Calculated properties

## AsS2 (space group C2), n-type conduction
r2SCAN with spin–orbit coupling results
peak τ-scaled power factor σS²/τ at 300 K under the constraint abs(S) ≥ 100 μV K⁻¹: 8.4 ×10¹⁰ W/(m K² s)

## SrBi6V4O20 (space group P-1), holes
HSE06 with spin–orbit coupling results
maximum PF/τ at 300 K: 8.6 ×10¹⁰ W/(m K² s)
maximum PF/τ at 600 K: 8.5 ×10¹⁰ W/(m K² s)

## Al4GeO8 (space group C2/m), holes
HSE06 with spin–orbit coupling results
remark: The holes are so heavy that they may hop rather than move in bands, which the calculation assumes
maximum PF/τ at 300 K: 8.7 ×10¹⁰ W/(m K² s)
maximum PF/τ at 600 K: 13 ×10¹⁰ W/(m K² s)
maximum PF/τ at 900 K: 17 ×10¹⁰ W/(m K² s)

## Sr2IrNbO6 (space group C2/m), n-type conduction
r2SCAN with spin–orbit coupling results
maximum PF/τ at 300 K: 24 ×10¹⁰ W/(m K² s)
maximum PF/τ at 600 K: 47 ×10¹⁰ W/(m K² s)
maximum PF/τ at 900 K: 65 ×10¹⁰ W/(m K² s)

## As4Se3 (space group R-3m), electrons
r2SCAN with spin–orbit coupling results
remark: The undoped crystal's own electrons and holes change the coefficient by 10 μV/K or more up to 10¹⁹ per cm³ at 300 K, up to 10²⁰ at 600 K and up to 10²⁰ at 900 K, and the second set's often at heavier doping and lower temperature too. Those values hang on the gap, and on giving electrons and holes the same relaxation time. r2SCAN usually makes a gap too narrow. HSE06 gives these bands a gap of 0.14 eV
maximum PF/τ at 300 K: 31 ×10¹⁰ W/(m K² s)
maximum PF/τ at 600 K: 70 ×10¹⁰ W/(m K² s)
maximum PF/τ at 900 K: 100 ×10¹⁰ W/(m K² s)

## CaAl2Si2-type BaMg2As2, holes
r2SCAN with spin–orbit coupling results
peak τ-scaled power factor σS²/τ at 300 K under the constraint abs(S) ≥ 100 μV K⁻¹: 7.9 ×10¹⁰ W/(m K² s)

## Cd3Te2Se (space group Cc), n-type conduction
HSE06 with spin–orbit coupling results
maximum PF/τ at 300 K: 1.2 ×10¹⁰ W/(m K² s)
maximum PF/τ at 600 K: 3.4 ×10¹⁰ W/(m K² s)
maximum PF/τ at 900 K: 6.1 ×10¹⁰ W/(m K² s)

## CsBiO2 (space group C2/c), holes
HSE06 with spin–orbit coupling results
maximum PF/τ at 300 K: 12 ×10¹⁰ W/(m K² s)
maximum PF/τ at 600 K: 24 ×10¹⁰ W/(m K² s)
maximum PF/τ at 900 K: 30 ×10¹⁰ W/(m K² s)

## Ca2PN3 (space group Cmce), holes
HSE06 with spin–orbit coupling results
maximum PF/τ at 300 K: 12 ×10¹⁰ W/(m K² s)
maximum PF/τ at 600 K: 26 ×10¹⁰ W/(m K² s)
maximum PF/τ at 900 K: 39 ×10¹⁰ W/(m K² s)

## AgSnSbS4 (space group Imma), n-type conduction
HSE06 with spin–orbit coupling results
maximum PF/τ at 300 K: 3.0 ×10¹⁰ W/(m K² s)
maximum PF/τ at 600 K: 11 ×10¹⁰ W/(m K² s)
maximum PF/τ at 900 K: 21 ×10¹⁰ W/(m K² s)

## Lu2Ta2O7 (space group Fd-3m), n-type conduction
r2SCAN with spin–orbit coupling results
remark: The undoped crystal's own electrons and holes change the coefficient by 10 μV/K or more up to 10²¹ per cm³ at 300 K, up to 10²¹ at 600 K and up to 10²¹ at 900 K, and the second set's often at heavier doping and lower temperature too. Those values, of which some even have their sign reversed, hang on the overlap, and on giving electrons and holes the same relaxation time. r2SCAN can close a real gap. HSE06 gives these bands no gap
maximum PF/τ at 300 K: 4.0 ×10¹⁰ W/(m K² s)
maximum PF/τ at 600 K: 2.4 ×10¹⁰ W/(m K² s)
maximum PF/τ at 900 K: 0.56 ×10¹⁰ W/(m K² s)

## SrCuInS3 (space group P2_1/m), holes
r2SCAN with spin–orbit coupling results
remark: The undoped crystal's own electrons and holes change the coefficient by 10 μV/K or more up to 10¹⁸ per cm³ at 900 K, and the second set's often at heavier doping and lower temperature too. Those values hang on the gap, and on giving electrons and holes the same relaxation time. r2SCAN usually makes a gap too narrow. HSE06 gives these bands a gap of 1.67 eV
maximum PF/τ at 300 K: 13 ×10¹⁰ W/(m K² s)
maximum PF/τ at 600 K: 17 ×10¹⁰ W/(m K² s)
maximum PF/τ at 900 K: 19 ×10¹⁰ W/(m K² s)